Simulation summary

When Zr4AuCu (space group Cmmm) is calculated with r2SCAN meta-GGA, the unit cell volume (12 atoms) is 244.0 Å³.